trigonal CoRh2Sr2 [P-3m1] by DFT (r2SCAN) => rigidity modulus 18 GPa, Young's modulus 46 GPa
CuAlSiTe4 [I-4], carriers: holes by HSE06 with spin-orbit coupling where it matters, at 300 K => HSE06 hole DOS mass 0.48 m_e